{"formula": "Ti2FeAl", "sg": "F-43m", "xc": "r²SCAN", "magnetic moment [μB per formula unit]": 1.0}
{"formula": "LiSc2RuO6", "sg": "C2/m", "xc": "GGA-PBEsol", "remark": "another spin order may be lower", "total spin moment [μB per formula unit]": 2.90}
{"formula": "K4MnPtF12", "sg": "R-3m", "xc": "r²SCAN", "remark": "another spin order may be lower", "net moment [μB/formula unit]": 3.00}
{"formula": "Pd3Co3Ni", "sg": "I4mm", "xc": "GGA-PBEsol", "remark": "another spin order may be lower", "total spin moment [μB/formula unit]": 6.86}
{"formula": "FeAl2Ge", "sg": "P21/c", "xc": "r²SCAN", "total spin moment per formula unit [μB]": 0.00}
{"formula": "HfPd3", "sg": "I4/mmm", "xc": "r²SCAN", "magnetic moment per formula unit [μB]": 0.00}
{"formula": "ZnV2O6", "sg": "Cmce", "xc": "r²SCAN", "magnetic moment [μB per formula unit]": 0.00}
{"formula": "HoMnAl", "sg": "Imma", "xc": "r²SCAN", "remark": "4f moments left out", "net magnetic moment [μB per formula unit]": 0.00}
{"formula": "Li2Ni3F12", "sg": "P312", "xc": "r²SCAN", "remark": "the magnetic order is undecided", "magnetic moment per formula unit [μB]": 2.00}
{"formula": "FeTa2O6", "sg": "R3", "xc": "GGA-PBE", "net moment [μB/formula unit]": 0.00}
{"formula": "inverse perovskite Nd3InN", "xc": "GGA-PBE", "remark": "4f moments left out", "magnetic moment [μB/formula unit]": 0.00}
{"formula": "Zr2InC MAX phase", "xc": "r²SCAN", "net moment [μB/formula unit]": 0.00}
{"formula": "CsPd4Se2Cl4", "sg": "I-42m", "xc": "r²SCAN", "net moment per formula unit [μB]": 0.00}
{"formula": "Ti16Sn3RuO40", "sg": "P1", "xc": "r²SCAN", "net magnetic moment per formula unit [μB]": 0.00}
{"formula": "Ge8Se7S", "sg": "P-1", "xc": "r2SCAN+D4", "net magnetic moment per formula unit [μB]": 0.00}
{"formula": "RuRh", "sg": "P-6m2", "xc": "r²SCAN", "net moment [μB/formula unit]": 0.00}
{"formula": "PtCo5Al6", "sg": "Cmmm", "xc": "GGA-PBEsol", "total magnetic moment [μB per formula unit]": 1.39}
{"formula": "LiBaSrAu", "sg": "Pmmn", "xc": "r²SCAN", "magnetic moment [μB/formula unit]": 0.00}
{"formula": "ZnBeO2", "sg": "Pna21", "xc": "r²SCAN", "net magnetic moment [μB per formula unit]": 0.00}
{"formula": "Ta3C2", "sg": "P-3m1", "xc": "r²SCAN", "total magnetic moment per formula unit [μB]": 0.00}
{"formula": "Pt2NiIn", "sg": "P4/mmm", "xc": "r²SCAN", "net magnetic moment per formula unit [μB]": 0.82}
{"formula": "V2Se2BrCl", "sg": "Pm", "xc": "HSE06+D3(BJ)", "remark": "another spin order may be lower", "net magnetic moment [μB per formula unit]": 4.00}
{"formula": "Si2O3(OH)2·3H2O", "sg": "P1", "xc": "r2SCAN+rVV10", "total spin moment per formula unit [μB]": 0.00}
{"formula": "V3RhH", "sg": "Ama2", "xc": "r2SCAN+rVV10", "remark": "the magnetic order is undecided", "magnetic moment per formula unit [μB]": 0.00}
{"formula": "Nd6Y6B5I49", "sg": "C2", "xc": "r²SCAN", "remark": "4f moments left out", "total spin moment [μB/formula unit]": 0.00}
{"formula": "Fe3Ge", "sg": "Fm-3m", "xc": "r²SCAN", "magnetic moment [μB/formula unit]": 7.18}
{"formula": "BaMnC2O6", "sg": "R-3c", "xc": "PBE+U", "remark": "other calculations of this phase find no net moment", "net moment [μB per formula unit]": 5.0}
{"formula": "K2TeSe3", "sg": "P21/c", "xc": "r2SCAN+rVV10", "total magnetic moment per formula unit [μB]": 0.00}
{"formula": "YCr2As3", "sg": "R-3c", "xc": "r2SCAN+rVV10", "remark": "the magnetic order is undecided", "total magnetic moment [μB per formula unit]": 6.10}
{"formula": "CoZn", "sg": "P-6m2", "xc": "r²SCAN", "net magnetic moment per formula unit [μB]": 1.72}
{"formula": "CoNiP", "sg": "F-43m", "xc": "r²SCAN", "magnetic moment per formula unit [μB]": 0.00}
{"formula": "α-NaOH", "sg": "Cmcm", "xc": "rev-vdW-DF2", "magnetic moment per formula unit [μB]": 0.00}